Simulation summary

triclinic Ni4Mo4O19 (space group P1, No. 1) was studied in r2SCAN+U, where its cell volume V equals 408.0 Å³, its number of atoms in the cell equals 27 and its volume per atom equals 15.11 Å³.
rhombohedral SnAl2As2 (space group R3m, No. 160) was studied in r2SCAN+rVV10, where its unit cell volume (hexagonal axes) equals 1456 Å³ and its number of atoms in the cell equals 60.
Within hybrid DFT (HSE06), Al4NP2Sb (space group P3m1) is found to have a unit-cell volume (Z = 1) of 157.0 Å³ and a volume per atom of 19.63 Å³.
Within hybrid DFT (HSE06), HgCd3SnTe6 (space group Cc) is found to have a volume of the unit cell (Z = 4) of 1563 Å³.
Within DFT-PBEsol, TaAs (space group Pnma) is found to have a volume of the conventional unit cell of 138.5 Å³ and a number of atoms in the cell of 8.
Within DFT (r2SCAN), monoclinic PtNiCs4As4 (space group C2/m, No. 12) is found to have a volume of the unit cell (Z = 2) of 666.6 Å³.
Within PET-OMat-S (machine-learned potential), monoclinic Ga2InAl2P3As2 (space group Cm, No. 8) is found to have a volume of the conventional unit cell of 458.8 Å³ and a number of formula units Z of 2.
Within SevenNet-l3i5 (machine-learned potential), trigonal Zn2AuFe3 (space group P-3m1, No. 164) is found to have a cell volume (6 atoms) of 82.39 Å³ and a volume per atom of 13.73 Å³.
Within DFT (r2SCAN), monoclinic Al3Zn7 (space group C2/m, No. 12) is found to have a volume of the unit cell of 299.2 Å³, a number of atoms in the cell of 20 and a volume per atom of 14.96 Å³.
corundum-type In2O3 was studied in PET-OMat-S (machine-learned potential), where its unit cell volume (hexagonal axes, 30 atoms) equals 398.5 Å³.
Y2CF2 (space group P-3m1) was studied in r2SCAN+rVV10, where its volume of the conventional unit cell (5 atoms) equals 72.85 Å³.
monoclinic PdCoCrSrP3 (space group P2/c, No. 13) was studied in DFT (r2SCAN), where its cell volume V equals 949.8 Å³, its number of formula units Z equals 8 and its volume per atom equals 16.96 Å³.
Within DFT (r2SCAN), orthorhombic Si3C2Ge (space group Imm2, No. 44) is found to have a unit cell volume of 157.5 Å³ and a number of formula units Z of 2.
Within r2SCAN+rVV10, orthorhombic Sc2TeSe2 (space group Fdd2, No. 43) is found to have a unit cell volume of 2057 Å³ and a number of atoms in the cell of 80.
Within DFT-PBEsol, monoclinic TaSbS5 (space group Pm, No. 6) (remark: doubtful: it relaxed to a cell whose proportions differ from the given one's by over 8%) is found to have a unit cell volume (7 atoms) of 210.0 Å³.
monoclinic BeLiH3 (space group C2/c, No. 15) was studied in DFT (r2SCAN), where its conventional cell volume equals 311.6 Å³ and its number of atoms in the cell equals 40.